Simulation summary

r2SCAN gives V2Ta2PbO11 [R-3m] (remark: has imaginary modes; without LO-TO splitting) a highest-frequency Γ mode without LO–TO splitting of 1043 1/cm.
r2SCAN predicts that ZrSiSb2 [Amm2] has a formation energy per atom of -0.4 eV/atom.
r2SCAN predicts that RhRuYSi2 [I-4m2] has a distance between the nearest rhodium and silicon atoms of 2.37 Å, a distance between the nearest ruthenium and silicon atoms of 2.37 Å and a distance between the nearest yttrium and silicon atoms of 3.16 Å.
r²SCAN+U+rVV10 predicts that FeCsCl4 [Pnma] (remark: has imaginary modes) has a most negative phonon frequency of -12 1/cm, a highest phonon frequency ω_max of 412 1/cm and a maximum ω_LO(Γ) of 412 1/cm.
HSE06 gives LiCrSnF6 [P312] a max. abs. magnetic moment per Cr atom (within atomic spheres) of 2.44 Bohr magnetons.
r²SCAN+rVV10 gives the (0001) facet of rhombohedral Sb2Se3 [R-3m] (terminated by Se over Sb) a surface formation energy of 0.2 J/m².
r2SCAN predicts that Ga4PtPdY2 [Amm2] has an atomic volume of 18 Å³/atom.
r2SCAN predicts that ZnCu2PtTi [P21/m] has a density of states at the Fermi level with spin-orbit coupling of 0.39 per eV per atom and an atomisation energy per atom including spin-orbit effects of 4.19 eV/atom.